Mo2CuAl2B2 (space group Cmmm) / r2SCAN meta-GGA / mass per unit volume: 6.72 g/cm³ / cohesion energy: 5.36 eV per atom / density of states at the Fermi level: 0.356 per eV per atom
LiN3 (space group R-3m) / r2SCAN meta-GGA / atomic volume: 10.9 Å³/atom
Sb$_3$AlP$_4$ (space group P$\bar{4}$m2) / r2SCAN meta-GGA / electronic density of states near the Fermi level (within about 0.2 eV): 0.318 states/eV per atom
CaPaP2 (space group Fd-3m) / r2SCAN meta-GGA / magnetization M: 0.12 μB per atom